F6 Pb1 Ti1 in R3̄m, rhombohedral by r2SCAN shifted to the HSE06 gap -> refractive index at long wavelengths 1.75, electronic permittivity 3.06, refractive index at 589 nm 1.77, birefringence at long wavelengths 0.036, birefringence at 589 nm 0.038, Abbe number 41